DFT results

1. CrTiP (space group No. 189): DFT-r2SCAN mean spins with what they induce (Cr) 0.28 μB
2. CrNa₅Br₈ (space group No. 65): r²SCAN+U+rVV10 mean spins with what they induce (Cr) 3 μB
3. manganese antimonate (MnSb₂O₆) (space group No. 162): r²SCAN+U mean spins with what they induce (Mn) 5 μB
4. Ba2CuO3 (space group Immm): DFT-r2SCAN mean spins with what they induce (Cu) 0.49 μB
5. EuSi₆ (space group No. 63): r²SCAN+U mean spins with what they induce (Eu) 7.17 μB
6. TcAu₂Br₆ (space group No. 15): r²SCAN+rVV10 mean spins with what they induce (Tc) 3 μB
7. VCrLi₂S₄ (space group No. 12): DFT-r2SCAN mean spins with what they induce (Cr) 3 μB, mean spins with what they induce (V) 2 μB
8. MgFeV(P2O7)2 (space group P1): r²SCAN+U mean spins with what they induce (Fe) 5 μB, mean spins with what they induce (V) 2 μB
9. TiVCr (space group I4mm): DFT-r2SCAN mean spins with what they induce (V) 1.77 μB, mean spins with what they induce (Cr) 1.74 μB
10. VIn₂ScO₆ (space group No. 146): r²SCAN+U mean spins with what they induce (V) 2 μB
11. CoRuO4 (space group P21/c): DFT-r2SCAN mean spins with what they induce (Co) 3.25 μB, mean spins with what they induce (Ru) 2.04 μB
12. NiSr₂Br₆ (space group No. 14): r²SCAN+U+rVV10 mean spins with what they induce (Ni) 2 μB
13. NiSrLiF₆ (space group No. 163): r²SCAN+U mean spins with what they induce (Ni) 3 μB
14. NaLiNiPO₄F (space group No. 14): r²SCAN+U mean spins with what they induce (Ni) 2 μB
15. Sr6Ir(CN2)2N3 (space group P21212): DFT-r2SCAN mean spins with what they induce (Ir) 1.88 μB
16. MnZn₃Se₄ (space group No. 121): DFT-r2SCAN mean spins with what they induce (Mn) 5 μB
17. CaNi2(PO4)2 (space group R-3): r²SCAN+U mean spins with what they induce (Ni) 2 μB
18. K4AgZn3F12 (space group Im-3m): DFT-r2SCAN mean spins with what they induce (Ag) 1 μB
19. CrCsP₂OS₆ (space group No. 5): r²SCAN+rVV10 mean spins with what they induce (Cr) 3 μB
20. MoCuTeO₆ (space group No. 18): r²SCAN+U+rVV10 mean spins with what they induce (Cu) 1 μB
21. CoMn3O8 (space group R-3m): r²SCAN+U+rVV10 mean spins with what they induce (Co) 1 μB, mean spins with what they induce (Mn) 3 μB
22. Gd2Zr2O7 (space group C2/m): DFT-r2SCAN mean spins with what they induce (Gd) 7 μB
23. Na3Ni2OsO6 (space group C2/m): DFT-r2SCAN mean spins with what they induce (Ni) 1.89 μB, mean spins with what they induce (Os) 2.78 μB
24. suzukiite (VBaSi₂O₇): r²SCAN+U mean spins with what they induce (V) 1 μB